Simulation summary

Sc2Mg5In in Amm2 by r2SCAN meta-GGA => mean atoms-in-molecules (AIM) charge on In -2.81 e
SrMn(CO3)2(0001) surface in R-3, half a layer of Mn termination above CO3, from the bulk band edges by HSE06 hybrid DFT => E_vac − E_CBM -0.11 eV
Sr5TeSe4 in I4/m by r2SCAN+rVV10 => √⟨u_c²⟩ of Sr at 298 K 0.101 Å, root mean square atomic displacement (Sr, ⊥ c, 298 K) 0.101 Å, √⟨u_c²⟩ of Te at 298 K 0.091 Å, root mean square atomic displacement (Te, ⊥ c, 298 K) 0.099 Å, √⟨u_c²⟩ of Se at 298 K 0.101 Å, root mean square atomic displacement (Se, ⊥ c, 298 K) 0.098 Å
a-Ca0.36Al0.33Si0.31O1.475 by r2SCAN+rVV10 (remark: a learned potential made the glass; this method failed its lab check; its conductivities tend to be low) => harmonic (Allen-Feldman) thermal conductivity at 600 K 1.06 W/(m·K)
MgZr3N in Cmcm by HISS => DOS within ~0.4 eV of EF 0.436 states/eV per atom
CaMg3SiN4 in I41/a, Li on Mg's site, site 16f at 0.02 0.09 0.06 by r2SCAN with HSE06 band edges (remark: further charges may be stable) => emission linewidth at room temperature for electron capture by the 0 charge state 0.52 eV
Tl2MoO4 in C2 by r2SCAN shifted to the HSE06 gap => direct absorption edge (α = 1 μm⁻¹) 4.30 eV, computed offset of the absorption onset above the band gap 0.17 eV, direct absorption edge (α = 10 μm⁻¹) 4.35 eV, absorption coefficient at 589 nm from direct transitions 0.00 per μm, maximum theoretical PV efficiency for a 0.5-micrometer-thick absorber (direct absorption only) 0.0 %
Y31MoAg32 in Im-3m by r2SCAN meta-GGA => maximum local magnetic moment 2.79 μB, spontaneous magnetization 0.02 T, abs((N_↑ − N_↓)/(N_↑ + N_↓)) at EF 2 %, ferromagnetic stabilization energy relative to the lowest competing magnetic order 7 meV per magnetic atom
ScInS3 in Cmc21 by DD-RSH-CAM with spin-orbit coupling => offset of the lowest direct gap above the band gap calculated with DD-RSH-CAM 0.08 eV
Mg2VN3 in Cmc21 by r2SCAN meta-GGA => frequency ω of the strongest infrared-active mode 690 cm^-1, intensity of the strongest IR band 1874 km/mol, sum of IR intensities 7846 km/mol, maximum polar-mode LO frequency ωLO 928 cm^-1
Ni(VO)2(PO4)2 in P21/c by r2SCAN+U shifted to the HSE06 gap => refractive index nb at 589 nm 1.86, n (λ = 589 nm, E at 16° to a) 1.87, RI at 589 nm (16° from the c axis) 2.11
La5GaSe4 in I4/m by r2SCAN meta-GGA => r2SCAN electron-phonon resistivity at room temperature in the lowest-resistivity direction, including any SOC correction 30.24 μΩ cm
Mg2GeSe4 in Pnma, Ge on Se's site, site 8d at 0.17 0.52 0.25 by r2SCAN with HSE06 band edges => zero-phonon line for hole capture in charge state +1 1.52 eV, Franck–Condon shift for hole capture at charge +1 0.57 eV, avg. phonon energy (h⁺ capture at q = +1) 19 meV, lower bound on the Huang–Rhys factor S for hole capture in charge state +1 29.4, classical NMP hole-capture barrier (initial charge state +1) 0.39 eV, vertical emission energy for radiative hole capture by the +1 state 0.95 eV
Ba2B4Se13 in P21/c, As on Se's site, site 4e at 0.04 0.15 0.84, in the growth that favours it most by r2SCAN with HSE06 band edges => midgap formation energy 0.96 eV
In3GaAlSb5 in R3m by r2SCAN+D4 (remark: doubtful: it includes the strain energy of another functional's geometry) => E_form -0.20 eV atom⁻¹
stannite CuZn2GaSe4 by PBEsol, with HSE06's band energies => hole momentum relaxation time 41 fs, μp ∥ c (uniaxial crystal) 120 cm²/(V s), μp along the axis of maximum hole mobility, from full matrix elements 120 cm²/(V s), absolute value of the Seebeck coefficient S at p = 10¹⁸ cm⁻³ (p-type, same model) 450 uV/K, valence-band DOS mass m*_DOS based on HSE06 band energies 0.76 mₑ, μe ⊥ c (tetragonal, trigonal or hexagonal) 1300 cm²/(V s)
La3Rh2IrSn3 in P-62m by r2SCAN meta-GGA => principal EFG component Vzz at the La site 9.29 ×10²¹ V/m², ηQ(La) 0.47, La NQCC (absolute value) 46.3 MHz, highest ν_NQR(La) 9.69 MHz, principal EFG component Vzz at the Rh site 15.8 ×10²¹ V/m², ηQ(Rh) 0.00
AgGaSe0.208S1.792 in I-42d, configurationally random alloy by r2SCAN meta-GGA => average first-neighbour Ag–S interatomic distance 2.56 Å, average first-neighbour Ag–Se interatomic distance 2.66 Å, average first-neighbour Ga–S interatomic distance 2.29 Å, average first-neighbour Ga–Se interatomic distance 2.40 Å
RaRe2O8 in P-3m1 by r2SCAN+rVV10 => atomic volume 18.2 Å³/atom
Ca2HfPt4Ge3 in P-4m2 by r2SCAN meta-GGA => E_form -0.92 eV atom⁻¹
Ag8Sn(001) surface in I4/mmm, 4.1 Å thick film by r2SCAN meta-GGA (remark: doubtful) => DOS within ~0.2 eV of EF 0.334 states/eV per atom
Na3OCl in Pm-3m by r2SCAN meta-GGA => convex hull distance ΔE_hull 7 meV per atom, cohesive energy Ec 3.12 eV atom⁻¹, density ρ 2.24 g/cc
β-Si3N4 in P63/m, (C_Si–v_N) defect complex by HSE06 hybrid DFT (remark: C_Si–v_N can rearrange into a lower defect) => total magnetic moment in charge state +3 0 μB, total magnetic moment in charge state +1 0 μB, total magnetic moment in charge state 0 1 μB, total magnetic moment in charge state -1 0 μB, total magnetic moment in charge state -2 1 μB
Sc2AgGe2 in P4/mbm by r2SCAN meta-GGA => mean atoms-in-molecules (AIM) charge on Sc 1.53 e, mean atoms-in-molecules (AIM) charge on Ag -0.68 e, mean atoms-in-molecules (AIM) charge on Ge -1.19 e
Sr5Ga in P4/mmm, on the lattice of Ca5Ga by r2SCAN meta-GGA => average nearest-neighbour interatomic distance 3.476 Å, mean first-shell distance ⟨R⟩ for the Sr site 3.798 Å
CuAuSb4 in Fdd2 by MS-B86bl => atomic volume 24.3 Å³/atom
TeF4 in C2/c by r2SCAN + SOC => magnitude of the valence-band spin splitting 0.00 meV, valence-band linear Rashba/Dresselhaus spin-splitting coefficient 0.00 eV Å, conduction-electron spin splitting 0.00 meV, spin-splitting coefficient α for conduction electrons 0.00 eV Å
Fe2Pt3Ni2 in R3m by EAM (force field) (remark: without LO-TO splitting) => maximum zone-center phonon frequency (no LO-TO splitting) 275 cm^-1
Ca3PtIn3Si2 in P-62m by r2SCAN meta-GGA => plasma frequency 3.23 eV, RMS Fermi velocity 5.85 ×10⁵ m/s, product of resistivity and mean free path 29.8 ×10⁻¹⁶ Ω m², smallest principal plasma frequency 3.22 eV, ωp,max 3.26 eV, ρλ along the most favorable axis 26.2 ×10⁻¹⁶ Ω m²
Rb5PuO6 in C2/m by r2SCAN shifted to the HSE06 gap => direct absorption edge (α = 1 μm⁻¹) 3.52 eV, computed offset of the absorption onset above the band gap 0.06 eV, direct absorption edge (α = 10 μm⁻¹) 3.58 eV, absorption coefficient at 589 nm from direct transitions 0.00 per μm, maximum theoretical PV efficiency for a 0.5-micrometer-thick absorber (direct absorption only) 1.2 %
InGaZnO4 in P2/m, (Mg_Zn–Sn_Ga) defect complex, modeled as an ordered alloy by HSE06 hybrid DFT (remark: shallow levels aren't counted) => q (only stable state) 1 e
Co3Ni5 in P4/mmm by HSE06 hybrid DFT (remark: doubtful: it includes the strain energy of another functional's geometry) => E_form -0.07 eV atom⁻¹